Calculated properties

When a statistically disordered mixed crystal of BₓIn₁₋ₓP (x = 0.969) in F4̄3m is calculated with DFT-r2SCAN, the ΔE_mix is 58.8 meV atom⁻¹, the regular-solution interaction parameter is 3.946 eV per shared site, the mass density is 3.11 g cm⁻³ and the relative volume deviation from Vegard's law is 0.1 %.

When rhombohedral Ag₇Mg₂Ba₃ in R3̄m is calculated with DFT-r2SCAN, the volume is 25.0 A^3/atom.

We ran DFT-r2SCAN on orthorhombic Pd₆CrV₂ in Fmmm and found that its ΔHf is -0.25 eV per atom.

When orthorhombic HfGe in Pnma is calculated with DFT-r2SCAN, the single-crystal elastic constant C11 is 218 GPa, the single-crystal elastic constant C12 is 114 GPa, the single-crystal elastic constant C13 is 75.6 GPa, the single-crystal elastic constant C22 is 202 GPa, the single-crystal elastic constant C23 is 80.1 GPa and the single-crystal elastic constant C33 is 278 GPa.

When rhombohedral Zr₈Y₇N₁₆ in R3̄m is calculated with DFT-r2SCAN, the mass density is 6.39 g cm⁻³, the energy relative to the most stable decomposition products is 50 meV atom⁻¹, the cohesive energy per atom is 6.77 eV per atom and the N(EF) is 0.18 per eV per atom.

When monoclinic C₁₄H₂₄Pb₂ in C2/m is calculated with HSE06+D3, the theoretical lowest direct bandgap is 5.522 eV.

We ran PBEsol+DMFT on TiNbPt2Si2 in Pmc21 (1 + 1 superlattice) and found that its largest screened d-shell local moment in the paramagnetic phase is 0.189 μB, its largest unscreened (instantaneous) d-shell local moment is 1.746 μB and its QP mass enhancement is 1.150.

We ran DFT-r2SCAN on tetragonal MnSrSi in P4/nmm and found that its volume is 23.5 A^3/atom.

When Mg4RhPd2Ag in R-3m is calculated with SevenNet-0 (machine-learned potential), the volume is 16.5 A^3/atom.

We ran DFT-HSE06 on hexagonal La₂O₂S in P3̄m1 and found that its theoretical minimum direct energy gap is 4.41 eV.

We ran r2SCAN+rVV10 on triclinic C₁₀H₁₀FNO₃S in P1̄ and found that its energy above the convex hull is 276 meV atom⁻¹, its cohesive energy per atom is 4.84 eV per atom and its mass density is 1.59 g cm⁻³.

When MgVGe in P4/nmm is calculated with DFT-r2SCAN, the V quadrupolar coupling constant CQ (absolute value) is 3.07 MHz, the highest-frequency V NQR line is 0.654 MHz, the Ge-site Vzz is -1.76 ×10²¹ V/m², the electric field gradient asymmetry η at the germanium nucleus is 0.58, the Ge quadrupolar coupling constant CQ (absolute value) is 8.36 MHz and the highest-frequency Ge NQR line is 1.35 MHz.

We ran DFT-r2SCAN on the (100) face of orthorhombic NiVGe in Pnma (V-terminated, with Ni beneath) and found that its surface relaxation Δz of the outer V atoms (relative to the slab center, outward positive) is -0.46 angstrom.

We ran r2SCAN + spin-orbit coupling on n-type carriers in orthorhombic SbO₅As in P2₁2₁2₁ and found that its thermoelectric power at 900 K and a carrier density of 1e+18 cm⁻³ is -528 uV/K, its thermoelectric power at 900 K and a carrier density of 1e+19 cm⁻³ is -332 uV/K and its thermoelectric power at 900 K and a carrier density of 1e+20 cm⁻³ is -151 uV/K.

When R-3m Ge4As2Te7(0001) on Pnma LaAsTe(100) is calculated with r2SCAN+rVV10, the work of interfacial separation is 0.59 J m⁻², the shortest film–substrate distance is 3.33 angstrom and the interface dipole (ID) is 1.51 eV.

We ran r2SCAN+U and HSE06 on SrVF6 in P-1 and found that its highest LO frequency of the IR-active modes is 734 cm^-1.

When monoclinic Pa₂Ni₃O₈ in C2/m is calculated with r2SCAN+U, the total magnetic moment per atom is 0.00 μB per atom.

When monoclinic RuCu₂O₃ in C2/m is calculated with DFT-r2SCAN, the ΔHf is -0.77 eV per atom.

We ran DFT-HSE06 on the (011) face of orthorhombic AgC₂N₃ in Pnma (CN₂-terminated, with AgC beneath, from the bulk band edges) and found that its surface electron affinity is 2.20 eV.

We ran DFT-r2SCAN on orthorhombic OsNdO₄ in Pna2₁ and found that its density-of-states mass of conduction electrons is 2.4 mₑ, its effective density of states at the conduction band edge at room temperature is 9.6e+19 per cm³, its splitting between the lowest CB and the next like-spin CB is 0.00 eV, its energy separation to the opposite-spin conduction band minimum is 0.07 eV, its mh is 4.8 mₑ and its valence-band density-of-states effective mass is 5.9 mₑ.

We ran r2SCAN shifted to the HSE06 gap on Ge2SiS6 in Ibam and found that its refractive index at 589 nm for light polarized along a is 2.44, its b-axis refractive index at 589 nm is 2.41 and its refractive index nc at 589 nm is 2.44.

When NaNiCo2F8 in Cmmm is calculated with DFT-HSE06, the max abs(m) in Co atomic spheres is 2.94 μB, the max abs(m) in Ni atomic spheres is 1.75 μB and the max abs(m) in F atomic spheres is 0.13 μB.

We ran r2SCAN+U on monoclinic V₂FeBaNa₂O₈ in C2/m and found that its theoretical minimum direct energy gap is 1.73 eV.

When Ba2FeN2 in C2/m is calculated with DFT-r2SCAN, the electron effective mass at 23° from c* is 0.44 mₑ, the electron effective mass along the b axis is 0.47 mₑ and the electron effective mass at 2° from [101̄] is 1.6 mₑ.